{"formula": "CsCl-type CoSi", "sg": "No. 221", "xc": "LDA", "mean density of states in a window of roughly ±0.2 eV centred on E_F [states/eV per atom]": 0.996, "average Fermi velocity [10⁵ m/s]": 2.576, "spin polarisation in the vicinity of the Fermi level [%]": -29.50, "maximum spin magnetic moment on a single atom [μ_B]": 0.225}
{"formula": "Rb2AgRhCl6", "sg": "No. 225", "xc": "r²SCAN+rVV10", "remark": "has imaginary modes; without LO-TO splitting", "highest Γ-point phonon frequency [cm⁻¹]": 325}
{"formula": "GaBN2", "sg": "No. 160", "xc": "r2SCAN", "volume per atom [Å^3/atom]": 9}
{"formula": "PbSi2O6", "sg": "No. 162", "xc": "r2SCAN", "ΔE_f [eV/atom]": -2.3}